Simulation summary

1. amorphous In41Si24Sn23Mg12 oxide: r2SCAN with HSE06's shift (remark: a learned potential made the glass) refractive index at 633 nm 1.905
2. PtS2 (No. 166), evaluated at temperature T = 300 K: r2SCAN+rVV10 κL along a in a single 100 nm grain 41 W/(m K), b-axis lattice thermal conductivity of a single 100 nm grain 41 W/(m K), intragranular κ_lat along the c axis (grain size 100 nm) 0.73 W/(m K)
3. MoNb5Ta2 (No. 139): r2SCAN ħω_p 7.23 eV, √⟨v_F²⟩ 5.46 ×10⁵ m/s, bulk resistivity × electron mean free path 5.48 ×10⁻¹⁶ Ω m², smallest intraband plasma frequency 6.55 eV, max. plasma freq. 7.55 eV, figure of merit ρλ along the optimal transport axis 4.94 ×10⁻¹⁶ Ω m²
4. FeH2P2O7 (C2/c): r2SCAN+U NN H–O separation 1.02 Å, NN P–O separation 1.49 Å, NN Fe–O separation 1.99 Å
5. K2CO3 (No. 194): HSE06 theoretical Eg 5.23 eV
6. C8H8ClNO6 (No. 2), external pressure of 4 GPa: HSE06+D3 theoretical direct band gap 3.850 eV
7. AuPd2Mg8 (No. 12): r2SCAN electronic density of states at the Fermi level N(EF) 0.35 per eV per atom
8. Sc2ZnS4 (No. 62): r2SCAN splitting of the top two valence bands 0.00 eV
9. CaRu2B6 (Immm): r2SCAN ħω_p 3.41 eV, √⟨v_F²⟩ 3.31 ×10⁵ m/s, bulk resistivity × electron mean free path 15.9 ×10⁻¹⁶ Ω m², smallest intraband plasma frequency 2.95 eV, max. plasma freq. 3.70 eV, figure of merit ρλ along the optimal transport axis 12.9 ×10⁻¹⁶ Ω m²
10. cubic TlCl(110) on a monoclinic Sr2B2O5(001) substrate: r2SCAN+rVV10 with HSE06 band edges valence band offset ΔEv (positive if lower in Sr2B2O5) 1.31 eV, conduction band offset ΔEc (positive if lower in Sr2B2O5) -2.59 eV
11. Hf3ScN (No. 31): r2SCAN modulus of the nitrogen nuclear quadrupole coupling e²Qq/h 0.217 MHz, highest NQR transition frequency for N 0.189 MHz
12. SnAlZn2Ba (No. 42): PBEsol theoretical Eg 0.00 eV
13. Ba4Nb1.25Ta0.75O9 (P63/m), random alloy: r2SCAN average nearest-neighbor distance d(Nb–O) 2.03 Å, average nearest-neighbor distance d(Ta–O) 2.02 Å
14. CmPo2O5Br (No. 139): r2SCAN total magnetic moment 0.00 μB per formula unit
15. Sn2BaO3 (No. 15), (111)-oriented surface, terminated by Sn over Ba: r2SCAN directionally averaged tensile surface stress 0.4 N/m
16. Sr5Cu2O8 (I4/mmm), (211) surface: r2SCAN+U surface energy per unit area 1.07 J/m2